DFT results

With r²SCAN+rVV10, we obtain for rhombohedral Se4 Sn3 (01-18) (space group R-3m, No. 166) (outermost layer Sn, subsurface Se) an azimuthally averaged tensile surface stress of 0.2 N/m. With r2SCAN, we obtain for the (100) surface of InGeSbO6 (space group P42nm) (ending in 2 O over O) an azimuthally averaged tensile surface stress of 1.5 N/m. Calculations on 3R β-copper(I) thiocyanate (11-20) (space group R3m, No. 160) (outermost layer CuSCN, subsurface CuSCN) with r2SCAN yield an azimuthally averaged tensile surface stress of -0.2 N/m. Calculations on triclinic Cu1 Dy2 O14 S2 Te2 (010) (space group P-1, No. 2) (outermost layer O, subsurface O and Te) with r2SCAN (remark: 4f levels left out) yield an azimuthally averaged tensile surface stress of 0.1 N/m. With r2SCAN, we obtain for the (010) surface of Ag2SiO3 (space group P212121) (ending in Ag over O and AgSi) an azimuthally averaged tensile surface stress of -0.1 N/m. With r2SCAN, we obtain for orthorhombic Ca1 Ge2 Pt1 (001) (space group Cmcm, No. 63) (outermost layer a half layer of CaGe2, subsurface Ge) an azimuthally averaged tensile surface stress of 0.6 N/m. With r²SCAN+rVV10, we obtain for tetragonal Ag2 Be1 Se4 Sn1 (001) (space group I-42m, No. 121) (outermost layer a half layer of Ag, subsurface 2 Se) an azimuthally averaged tensile surface stress of -0.7 N/m. Calculations on tetragonal Ca5 Si3 (001) (space group I4/mcm, No. 140) (outermost layer a half layer of Si, subsurface 2 Ca) with r2SCAN yield an azimuthally averaged tensile surface stress of -0.9 N/m. With r2SCAN, we obtain for orthorhombic Al1 Pr1 Pt1 (101) (space group Pnma, No. 62) (outermost layer Pr, subsurface Pt) an azimuthally averaged tensile surface stress of 2.0 N/m. Calculations on the (110) surface of PtO (space group P42/mmc) (ending in half a plane of O over Pt) with r2SCAN yield an azimuthally averaged tensile surface stress of 2.0 N/m. Calculations on hexagonal Nb3 Pb1 S6 (0001) (space group P6_3/mcm, No. 193) (outermost layer a half layer of Pb, subsurface 3 S) with r2SCAN yield an azimuthally averaged tensile surface stress of -0.1 N/m. Calculations on monoclinic Ca2 Ni1 O6 Ru1 (31-1) (space group C2/m, No. 12) (outermost layer a half layer of O, subsurface a half layer of O and O) with r2SCAN yield an azimuthally averaged tensile surface stress of -0.6 N/m.